Computed values

1. SrAuGe [P-6m2]: DFT-r2SCAN bulk modulus 58 GPa
2. Pt7Ag4 [Cm]: DFT-r2SCAN (ρλ)_max (worst transport axis) 22.8 ×10⁻¹⁶ Ω m²